First-principles data

Q: What does DFT (r2SCAN) give for TmCoGa₅ in P4/mmm?
A: The states at the Fermi level per eV per atom of its element (Tm 5d) is 0.28, the states at the Fermi level per eV per atom of its element (Co 3d) is 0.51, the states at the Fermi level per eV per atom of its element (Ga 4s) is 0.031 and the states at the Fermi level per eV per atom of its element (Ga 4p) is 0.16.

Q: What does DFT (r2SCAN) give for ScRhIrGa in Pmmm?
A: The states at the Fermi level per eV per atom of its element (Sc 3d) is 0.078, the states at the Fermi level per eV per atom of its element (Rh 4d) is 0.11, the states at the Fermi level per eV per atom of its element (Ir 5d) is 0.12, the states at the Fermi level per eV per atom of its element (Ga 4s) is 0.026 and the states at the Fermi level per eV per atom of its element (Ga 4p) is 0.11.